DSH predicts that monoclinic C7H6As2 (P21, monoclinic) (keeping the C7H6P2 lattice) has a computed smallest direct gap of 3.600 eV.

HSE06+D3 predicts that orthorhombic Ba4O10Ru3 (Cmce, orthorhombic) has an elastic constant C33 of 182 GPa, an elastic constant C44 of 57.1 GPa and an elastic constant C66 of 49.0 GPa.

r2SCAN+rVV10 predicts that tetragonal K2OSb2Sc2 (I4/mmm, tetragonal) has a field gradient Vzz (K) of 0.59 ×10²¹ V/m², a field gradient's asymmetry (K) of 0.00, a quadrupole coupling size (K) of 0.861 MHz, a highest NQR line (K) of 0.430 MHz, a field gradient Vzz (Sc) of -1.98 ×10²¹ V/m² and a field gradient's asymmetry (Sc) of 0.91.

r2SCAN predicts that Na6Ag7 (R-3m) has a density of 5.20 g/cm³, an energy above competing phases of 17 meV/atom, a cohesive energy of 2.08 eV/atom and a states at Fermi level of 0.30 per eV per atom.

PBEsol gives tetragonal SSeSnSr (P4/mmm, tetragonal) a formation energy of -1.26 eV/atom.

r2SCAN predicts that a crystalline Hf gate on Al2O3, with 4.5 O/nm² at the interface (remark: a learned potential made the glass) has a work function of the parted electrode of 4.084 eV and a unrelaxed work of separation of 2.954 J/m².

r2SCAN gives cubic AuReTa6(321) surface (Pm-3, cubic) a work function of 4.01 eV.

r2SCAN+rVV10 predicts that the (0001) surface of Tl2CaS2 (R-3m) has a surface ionization energy of 4.42 eV.

r2SCAN gives hexagonal O9Si3SnSr (P-6c2, hexagonal) a distance to the next valence band of 0.13 eV.

Experiment gives CsH (Fm-3m) a formation enthalpy of -54.2 kJ/mol (rock-salt, 298 K). PBEsol predicts that B1 cesium hydride has a formation energy of -0.20 eV/atom.

r2SCAN+U predicts that monoclinic CrFe4LiO8 (C2/m, monoclinic) has a hole mass (along b) of 2.9 m_e, a hole mass (at 10° from the normal to the bc plane) of 4.0 m_e and a hole mass (at 10° from c) of 9.3 m_e.

BEEF-vdW gives monoclinic InScTe2 (C2/m, monoclinic) a density of states within about 0.4 eV of the Fermi level of 0.403 states/eV per atom.

r2SCAN+U gives rhombohedral Ba2Co9O14 (R-3, rhombohedral) an elastic constant (C15) of 0.4 GPa.

HSE06 gives orthorhombic Al2CaS2Se2(113) surface (Cccm, orthorhombic) (CaAl2-terminated, with S beneath, from the bulk band edges) a surface electron affinity of 2.29 eV.

HSE06 predicts that Se substituting for Te in orthorhombic Sc7Te (Cmcm, orthorhombic) (on 1 of 4 sublattice sites) (remark: doubtful: it includes the strain energy of another functional's geometry) has a substitution energy of -0.69 eV.

HSE06 gives BaCaH2O2At2 (Cm) a highest zone-centre vibration of the computed cell of 3815 cm⁻¹ and an energy of mixing from CaHOAt and BaHOAt in the C2/m structure of 14.11 meV/atom.